crystal & method & remark & result \\
\hline
InGaAs₂(001) [zincblende (100)]/GaAs(100) heterointerface, lattice match 2 & r2SCAN+rVV10 with HSE06 band edges & not checked against measurements & valence band step from GaAs to InGaAs₂ 0.08 eV; conduction band step from GaAs to InGaAs₂ -0.66 eV \\
Sr₃P₄(010)/SnO₂(101) heterointerface & r2SCAN+rVV10 with HSE06 band edges & - & valence band step from SnO₂ to Sr₃P₄ 3.03 eV; conduction band step from SnO₂ to Sr₃P₄ 1.67 eV \\
Pnma Sn2S3(001) on R-3m GeSb2Te4(0001) & r2SCAN+rVV10 with HSE06 band edges & - & valence band step from GeSb₂Te₄ to Sn₂S₃ -0.702 eV \\
I-42d CuGaSe2(110) on P21/c Ba2TiO4(10-1) & r2SCAN+rVV10 with HSE06 band edges & - & valence band step from Ba₂TiO₄ to CuGaSe₂ 3.05 eV; conduction band step from Ba₂TiO₄ to CuGaSe₂ -1.35 eV \\
LaN(100)/AgTcO₄(001) heterointerface & r2SCAN+rVV10 with HSE06 band edges & - & valence band step from AgTcO₄ to LaN 2.00 eV; conduction band step from AgTcO₄ to LaN 0.12 eV \\
SiS₂(010)/ZnSiAs₂(100) heterointerface & r2SCAN+rVV10 with HSE06 band edges & - & valence band step from ZnSiAs₂ to SiS₂ -1.63 eV; conduction band step from ZnSiAs₂ to SiS₂ 0.55 eV \\
P212121 Ag2GeO3(010) on Cmc21 Si2N2O(110) & r2SCAN+rVV10 with HSE06 band edges & - & valence band step from Si₂N₂O to Ag₂GeO₃ 1.06 eV; conduction band step from Si₂N₂O to Ag₂GeO₃ -4.35 eV \\
Fm-3m CaO(100) on P-3m1 BaMg2Bi2(0001), fit 2 & r2SCAN+rVV10 with HSE06 band edges & - & valence band step from BaMg₂Bi₂ to CaO -3.11 eV; conduction band step from BaMg₂Bi₂ to CaO 1.63 eV \\
Pnma SrZnO2(001) on P63/mmc MoSe2(0001) & r2SCAN+rVV10 with HSE06 band edges & - & valence band step from MoSe₂ to SrZnO₂ -1.37 eV; conduction band step from MoSe₂ to SrZnO₂ 1.08 eV \\
CaCO₃(101̄4)/KO(111) heterointerface & r2SCAN+rVV10 with HSE06 band edges & - & valence band step from KO to CaCO₃ -2.75 eV; conduction band step from KO to CaCO₃ 0.149 eV \\
SrZn₂As₂(0001)/cubic GeTe(111) heterointerface & r2SCAN+rVV10 with HSE06 band edges & - & valence band step from GeTe to SrZn₂As₂ -0.18 eV; conduction band step from GeTe to SrZn₂As₂ 0.63 eV \\
NaRhO₂(0001)/SnS₂(0001) heterointerface & r2SCAN+rVV10 with HSE06 band edges & - & valence band step from SnS₂ to NaRhO₂ 0.874 eV; conduction band step from SnS₂ to NaRhO₂ 1.84 eV \\
cubic ZnS(110)/CaPtO₃(110) heterointerface & r2SCAN+rVV10 with HSE06 band edges & - & valence band step from CaPtO₃ to ZnS -0.78 eV; conduction band step from CaPtO₃ to ZnS -0.49 eV \\
K₃P(101̄0)/SnO₂(101) heterointerface, lattice match 2 & r2SCAN+rVV10 with HSE06 band edges & - & valence band step from SnO₂ to K₃P 2.94 eV; conduction band step from SnO₂ to K₃P 0.963 eV \\
Fm-3m Rb2S(110) on R-3m RbLaS2(10-14) & r2SCAN+rVV10 with HSE06 band edges & - & valence band step from RbLaS₂ to Rb₂S 0.463 eV; conduction band step from RbLaS₂ to Rb₂S -0.00473 eV \\
HfSe₃(001)/AlN(112̄0) heterointerface & r2SCAN+rVV10 with HSE06 band edges & - & valence band step from AlN to HfSe₃ 0.54 eV; conduction band step from AlN to HfSe₃ -4.28 eV \\